Simulation summary

Crystal, Symmetry, Functional, Remark, Formation energy [eV/atom]
Y₅Bi₄S, I4/m, HSE06, doubtful: it includes the strain energy of another functional's geometry, -1.31